compound & symmetry & system & theory & remark & zero-phonon energy for hole capture at a centre of charge 0 [eV] & reorganisation energy λ for hole capture by a centre of charge 0 [eV] & average phonon energy ⟨ħω⟩ for hole trapping at a defect of charge 0 [meV] & S (Huang–Rhys, lower bound) for h⁺ capture at q = 0 & classical barrier for nonradiative hole capture in charge state 0 [eV] & Eem (radiative h⁺ capture, initial charge 0) [eV] \\
\hline
alpha-V2O5 & Pmmn & Cl on O's site, site 4e at 0.25 0.1 0.49 & hybrid DFT (HSE06) & further charges may be stable & 2.15 & 0.74 & 93 & 8.0 & 0.66 & 1.40 \\